First-principles data

Compound	Space group	Functional	Cell volume V (8 atoms) [Å³]	Volume per atom [Å³]
ruthenium monosilicide (RuSi)	Pnma, No. 62	r²SCAN	107.4	13.43